DFT results

| compound | method | result |
|---|---|---|
| WS₂/MoₓW₁₋ₓSe₂ (x = 0.5) van der Waals heterostructure | r²SCAN+rVV10 | binding energy 17.64 meV/Å²; spacing 3.495 Å; interface dipole 0.019 eV |
| LaOCl/WSSe van der Waals heterostructure | r²SCAN+rVV10 | binding energy 13.3 meV/Å²; spacing 3.41 Å |